r2SCAN, an upper bound gives BaO in P63/mmc a polar well depth of 0.0 meV atom⁻¹ and a polarization switching barrier of 0.0 meV atom⁻¹.